{"formula": "C24H46Cl2P2Pt", "sg": "P-1", "xc": "r2SCAN+rVV10", "energy above hull [meV/atom]": 54, "cohesive energy [eV/atom]": 4.31, "density [g/cm³]": 1.77, "formation energy with spin-orbit coupling [eV/atom]": -0.199}
{"formula": "SrCaZnAs₂", "sg": "Cmc2₁, orthorhombic", "xc": "r2SCAN+rVV10", "energy above hull [meV/atom]": 0.0, "cohesive energy [eV/atom]": 3.58, "density [g/cm³]": 4.61}
{"formula": "Re₂OCl₈", "sg": "C2/m, monoclinic", "xc": "r2SCAN+rVV10", "energy above hull [meV/atom]": 25, "cohesive energy [eV/atom]": 3.63, "density [g/cm³]": 4.04, "formation energy with spin-orbit coupling [eV/atom]": -0.957}
{"formula": "Ba₄CoTi₂O₁₀", "sg": "Cmce, orthorhombic", "xc": "r2SCAN+U", "energy above hull [meV/atom]": 0.0, "density [g/cm³]": 5.79}
{"formula": "K3AgMgCl6", "sg": "R-3m", "xc": "r2SCAN+rVV10", "energy above hull [meV/atom]": 72, "cohesive energy [eV/atom]": 3.35, "density [g/cm³]": 2.48}
{"formula": "NiO₂", "sg": "P6₃/mmc, hexagonal", "xc": "r2SCAN+U+rVV10", "energy above hull [meV/atom]": 174, "density [g/cm³]": 4.72}
{"formula": "Fe₄O(PO₄)₂", "sg": "P2₁/c, monoclinic", "xc": "r2SCAN+U", "energy above hull [meV/atom]": 5, "density [g/cm³]": 4.22}
{"formula": "Ba₂Lu₂O₅", "sg": "Ima2, orthorhombic", "xc": "DFT-r2SCAN", "energy above hull [meV/atom]": 36, "cohesive energy [eV/atom]": 6.36, "density [g/cm³]": 7.31}